Formula & Symmetry & Method & Photon energy at which the direct absorption coefficient reaches 1 μm⁻¹ [eV] & Computed onset energy in excess of the band gap Eg [eV] & Photon energy at which the direct absorption coefficient reaches 10 μm⁻¹ [eV] & α_direct at λ = 589 nm [per μm] & Ideal solar cell efficiency for a 0.5 μm thick absorber with direct absorption only [%] \\
\hline
C18H14ClNO2 & P21 & r2SCAN+rVV10 shifted to the HSE06 gap & 3.92 & 0.05 & 3.92 & 0.00 & 0.1 \\